Calculated properties

Formula & Space group & System & Theory & Remark & Result \\
\hline
technetium(III) bromide (TcBr₃) & Pmmn & - & r2SCAN+rVV10 & - & Bader volume averaged over Tc sites 14.3 Å^3; Bader volume averaged over Br sites 31.6 Å^3 \\
BiGeBO5 & P31 & - & DD-RSH-CAM with spin-orbit coupling & - & theoretical energy gap 5.12 eV \\
TaIrSi & F-43m & at 600 K & r2SCAN meta-GGA & - & median free path ℓ of the phonons that carry heat 88 nm; κ-weighted median phonon speed 2.6 km/s; median τ of heat-carrying phonons 27 ps \\
HfMoAl₆ & P4/mmm & - & r2SCAN meta-GGA & - & volume per atom 15.8 Å³/atom \\
Sc₂AgGa & Fm3̄m & - & r2SCAN meta-GGA & - & L* 74; redness (a*) 0.00; b* 5; C* (CIELAB color) 5 \\
Cs₂NaC₆N₉ & P6₃/m & - & r2SCAN meta-GGA & - & vib. free energy (50 K) 106 meV atom⁻¹; vib. free energy (100 K) 102 meV atom⁻¹; vib. free energy (200 K) 86 meV atom⁻¹; vib. free energy (298 K) 63 meV atom⁻¹; vib. free energy (600 K) -39 meV atom⁻¹; vib. free energy (1000 K) -224 meV atom⁻¹ \\
dihafnium sulfide (Hf₂S) & P6₃/mmc & - & r2SCAN+rVV10 & - & magnetization M 0.00 μB/atom \\
RbMg(CO₃)F & P6̄2m & - & r2SCAN shifted to the HSE06 gap & - & RI (long-wavelength limit) 1.54; high-frequency dielectric constant 2.36; refractive index at a wavelength of 589 nm 1.55; birefringence in the long-wavelength limit 0.117; birefringence (λ = 589 nm) 0.123; Abbe number Vd 78 \\
FeGeAsO & Pmc21 & - & r2SCAN meta-GGA & - & average QTAIM charge of Fe 1.21 e; average QTAIM charge of Ge 0.68 e; average QTAIM charge of As -0.65 e; average QTAIM charge of O -1.25 e \\
AgCuCdSnSe₄ & I4̄ & p-type carriers & r2SCAN with spin–orbit coupling & The undoped crystal's own electrons and holes change the coefficient by 10 μV/K or more up to 10¹⁹ per cm³ at 300 K, up to 10²⁰ at 600 K and up to 10²⁰ at 900 K, and the second set's often at heavier doping and lower temperature too. Those values, of which some even have their sign reversed, hang on the gap, and on giving electrons and holes the same relaxation time. r2SCAN usually makes a gap too narrow. HSE06 gives these bands a gap of 0.56 eV & maximum PF/τ at room temperature 14 ×10¹⁰ W/(m K² s); maximum PF/τ at 600 K 40 ×10¹⁰ W/(m K² s); maximum PF/τ at 900 K 59 ×10¹⁰ W/(m K² s) \\
sodium acid fluoride (NaHF₂) & R3̄m & - & DFT (PBEsol) & - & bulk modulus B0 34 GPa \\
Na₃PuO₄ & Cmmm & - & r2SCAN meta-GGA & - & separation of the two highest valence bands in the VBM spin channel 0.00 eV \\
film of ScAlO₃(100) on Si₂CN₄(100) & - & - & r2SCAN+rVV10 & - & work of separation 1.74 J/m^2; closest atomic contact across the interface 1.63 Å; dipole-induced potential shift at the interface -1.08 eV \\
AgPdO₂ & C2/m & - & r2SCAN meta-GGA & - & CBM effective mass 0.50 m_e \\
PtCrTaO₆ & P4₂nm & - & PBEsol+U & - & highest thickness-shear piezoelectric coupling K² 0.1 %; largest thin-film piezoelectric coefficient e31,f 0.09 C/m2; energy-harvesting figure of merit FOM_max 0.1 GPa \\
CrRh₈ & I4/mmm & - & r2SCAN meta-GGA & - & imaginary dielectric function ε2 (interband only) at 3 eV 19; imaginary dielectric function ε2 (interband only) at 5 eV 4.5 \\
Ir2Co3PtAl2 & Pmmm & +0.5% biaxial strain in the (001) plane & r2SCAN meta-GGA & - & mean density of states in a window of roughly ±0.2 eV centred on EF 0.473 states/eV per atom; electron spin polarization in an energy window around EF -41.54 %; largest on-site spin moment 1.970 μ_B; E_strain 0.508 meV atom⁻¹; half-trace of the in-plane stress tensor (compression negative) 1.300 GPa \\
MgAu2In & Fm-3m & - & r2SCAN meta-GGA & - & absorption cross section per particle volume (C_abs/V) for a small sphere immersed in water, 400 to 700 nm 7.9 μm²/μm³; absorption cross section per particle volume (C_abs/V) for a small sphere immersed in water, 700 to 1350 nm 2.3 μm²/μm³ \\
Nb₃Co₂Al₃ & P6̄2m & - & HSE06 hybrid DFT & - & mean density of states in a window of roughly ±0.2 eV centred on EF 0.267 states/eV per atom; electron spin polarization in an energy window around EF 29.91 %; largest on-site spin moment 1.443 μ_B \\
C₂₆H₂₀N₂ & C2 & - & r2SCAN+rVV10 shifted to the HSE06 gap & - & theoretical absorption onset relative to the band gap 0.00 eV; photon energy hν at the 10 per micron onset of direct absorption 2.84 eV; α_dir(589 nm) 0.00 per μm; ideal solar conversion efficiency of a 0.5 micron thick PV cell without phonon-assisted absorption 11.9 % \\
Sc₄C₃(110) deposited on Cu₂GeS₃(010) & - & - & r2SCAN+rVV10 with HSE06 band edges & - & barrier height for holes going from Sc₄C₃ to Cu₂GeS₃ 0.43 eV; barrier height for electrons going from Cu₂GeS₃ to Sc₄C₃ 0.17 eV \\
Sc₂CoCu₂ & I4/mmm & - & r2SCAN meta-GGA & - & imaginary dielectric function ε2 (interband only) at 3 eV 16; imaginary dielectric function ε2 (interband only) at 5 eV 8.9 \\
NaCuC2 & P4/mmm & +1% biaxial strain in the (110) plane & vdW-DF-cx & - & E_strain 2.376 meV atom⁻¹; half-trace of the in-plane stress tensor (compression negative) 2.271 GPa \\
Ca₃Mg₂Sb₄ & C2/m & - & r2SCAN+rVV10 & - & antimony 5s occupation number per atom 1.8; antimony 5s band centre (filled states only, Fermi level at zero) -8.97 eV; antimony 5p occupation number per atom 4.7; antimony 5p band centre (filled states only, Fermi level at zero) -2.07 eV \\